Q: What does PET-OMat-S (machine-learned potential) give for rhombohedral Ti3N2 (R-3c)?
A: The volume of the conventional unit cell (hexagonal axes) is 338.2 Å³ and the number of formula units Z is 6.

Q: What does PET-OMat-S (machine-learned potential) give for rhombohedral YSnN2 (R-3m)?
A: The volume of the conventional unit cell (hexagonal axes, 12 atoms) is 180.1 Å³.

Q: What does r²SCAN+D4 give for orthorhombic LaZn3As3 (Pnma)?
A: The volume of the conventional unit cell (28 atoms) is 590.8 Å³ and the volume per atom is 21.10 Å³.

Task: estimate the DFT (PBEsol) result for orthorhombic CaS2 (Pna2_1).
Answer: volume of the conventional unit cell 261.6 Å³, number of formula units Z 4 and volume per atom 21.80 Å³

Q: What does DFT-LDA give for monoclinic ScInAlN3 (C2/m)?
A: The volume of the conventional unit cell is 254.7 Å³ and the number of formula units Z is 4.

Task: estimate the r2SCAN meta-GGA result for monoclinic Ti12Fe3Co (C2/m).
Answer: volume of the conventional unit cell (Z = 2) 474.2 Å³ and volume per atom 14.82 Å³

Task: estimate the B3LYP result for defect chalcopyrite CdIn2Te4.
Answer: volume of the conventional unit cell 547.7 Å³, number of formula units Z 2 and volume per atom 39.12 Å³

Task: estimate the DFT (PBEsol) result for monoclinic Al4NSb3 (Cm).
Answer: volume of the conventional unit cell (16 atoms) 399.5 Å³ and volume per atom 24.97 Å³

Q: What does BEEF-vdW give for hexagonal Hf2CN (P6_3/mmc)?
A: The volume of the conventional unit cell is 99.85 Å³ and the number of formula units Z is 2.

Task: estimate the r2SCAN meta-GGA result for tetragonal Sc2Rh5B2P (P4/mbm).
Answer: volume of the conventional unit cell 257.8 Å³ and number of formula units Z 2

Q: What does PET-OMAD-S (machine-learned potential) give for monoclinic K2Pb2S3 (C2/m)?
A: The volume of the conventional unit cell is 449.0 Å³ and the number of atoms in the cell is 14.

Q: What does TM give for cubic Mo3Pd (Pm-3n)?
A: The volume of the conventional unit cell (8 atoms) is 122.6 Å³.

Q: What does r2SCAN meta-GGA give for cubic La2Rh6B (Fm-3m)?
A: The volume of the conventional unit cell is 582.5 Å³, the number of atoms in the cell is 36 and the volume per atom is 16.18 Å³.

Task: estimate the DFT (PBE) result for rhombohedral In4P2AsBi (R3m).
Answer: volume of the conventional unit cell (hexagonal axes, Z = 3) 727.9 Å³ and volume per atom 30.33 Å³

Q: What does DFT-LDA give for tetragonal Ti2Pt3Ga (P4/mmm)?
A: The volume of the conventional unit cell is 89.35 Å³ and the number of formula units Z is 1.

Q: What does r2SCAN meta-GGA give for rhombohedral K4CdN2 (R-3m)?
A: The volume of the conventional unit cell (hexagonal axes) is 522.7 Å³, the number of atoms in the cell is 21 and the volume per atom is 24.89 Å³.

Q: What does rMS-RPBEl give for tetragonal PtPd2Au (P4/mmm)?
A: The volume of the conventional unit cell is 61.40 Å³, the number of formula units Z is 1 and the volume per atom is 15.35 Å³.

Task: estimate the PET-OMat-S (machine-learned potential) result for rhombohedral Cs3Li3P2 (R-3m).
Answer: volume of the conventional unit cell (hexagonal axes, 24 atoms) 785.3 Å³

Q: What does r²SCAN+rVV10 give for orthorhombic ScCo2Ga3 (Cmcm)?
A: The volume of the conventional unit cell (24 atoms) is 346.8 Å³.

Q: What does r2SCAN meta-GGA give for orthorhombic Cu2Cd2Zn2GeS7 (Imm2)?
A: The volume of the conventional unit cell is 574.8 Å³ and the number of atoms in the cell is 28.

Q: What does r2SCAN meta-GGA give for TiNbTa4C6 (C2/m)?
A: The volume of the conventional unit cell is 263.6 Å³, the number of formula units Z is 2 and the volume per atom is 10.98 Å³.

Q: What does TM give for NaAuS2 (C2/m)?
A: The volume of the conventional unit cell is 176.8 Å³ and the number of formula units Z is 2.

Q: What does MACE-MPA-0+D3(BJ) (machine-learned potential) give for monoclinic Sb3AsS2Se4 (Cm)?
A: The volume of the conventional unit cell is 490.5 Å³ and the number of formula units Z is 2.

Task: estimate the r2SCAN meta-GGA result for orthorhombic ZrTaNi4Si4 (Cmmm).
Answer: volume of the conventional unit cell 261.5 Å³ and number of formula units Z 2

Q: What does MACE-MPA-0 (machine-learned potential) give for tetragonal IrWO4 (I4_1md)?
A: The volume of the conventional unit cell (24 atoms) is 279.6 Å³.

Q: What does DFT (PBEsol) give for anatase HfO2 (I4_1/amd)?
A: The volume of the conventional unit cell (Z = 4) is 165.1 Å³ and the volume per atom is 13.76 Å³.

Q: What does r2SCAN meta-GGA give for cubic YbHg (Pm-3m)?
A: The volume of the conventional unit cell (2 atoms) is 50.66 Å³ and the volume per atom is 25.33 Å³.

Task: estimate the r2SCAN meta-GGA result for orthorhombic ZrTiNi2H6 (Amm2).
Answer: volume of the conventional unit cell (20 atoms) 146.8 Å³ and volume per atom 7.340 Å³

Q: What does r²SCAN+rVV10 give for Tl6At5Br (C2/m)?
A: The volume of the conventional unit cell (Z = 2) is 1019 Å³.

Q: What does vdW-DF2 give for Nb2CAs MAX phase?
A: The volume of the conventional unit cell (8 atoms) is 124.2 Å³.

Q: What does EAM (force field) give for tetragonal CoNi2Cu (I4/mmm)?
A: The volume of the conventional unit cell (8 atoms) is 89.36 Å³.

Q: What does r²SCAN+U give for double perovskite La2MnTiO6?
A: The volume of the conventional unit cell (Z = 2) is 255.8 Å³.